Compound, Symmetry, Functional, Result
Mg3Zn5S8, Pm, LDA, cell volume V (16 atoms) 317.5 Å³
3C-SiC, F-43m, PBEsol, cell volume V 82.69 Å³; number of atoms in the cell 8
TlCdCrF6, Imma, r2SCAN+U, cell volume V (36 atoms) 554.8 Å³
iron(II) sulfide, P4/nmm, rev-vdW-DF2, cell volume V (4 atoms) 63.36 Å³
CsBrCl4, P21/c, r2SCAN+rVV10, cell volume V 377.5 Å³; number of atoms in the cell 12; volume per atom 31.46 Å³
iridium ditelluride, C2/m, r²SCAN, cell volume V 436.7 Å³; number of formula units Z 6
LiCuPb2Cl6, R3, PBEsol, cell volume V (hexagonal axes) 764.8 Å³; number of atoms in the cell 30
NiAs-type magnesium selenide, -, PET-OMat-S (machine-learned potential), cell volume V (4 atoms) 83.87 Å³
CuGaSn, F-43m, r²SCAN, cell volume V 227.3 Å³; number of formula units Z 4; volume per atom 18.94 Å³
AgCu4ZnO8, I-4m2, r²SCAN, cell volume V 295.7 Å³; number of atoms in the cell 28; volume per atom 10.56 Å³
V5ReFe4, P4/mmm, rVV10, cell volume V 125.6 Å³; number of formula units Z 1
InB5N4P2, Amm2, PBE+D3(BJ), cell volume V (24 atoms) 298.5 Å³
YFe4Si2, Pnnm, PBEsol, cell volume V 182.6 Å³; number of formula units Z 2
Ca4AuZn, P4/mmm, PBEsol, cell volume V 171.9 Å³; number of atoms in the cell 6; volume per atom 28.65 Å³
BaCdAu2Zn, F222, vdW-DF-C09, cell volume V 472.8 Å³; number of formula units Z 4
Ti3V3C4, P3m1, HSE03, cell volume V (Z = 1) 112.2 Å³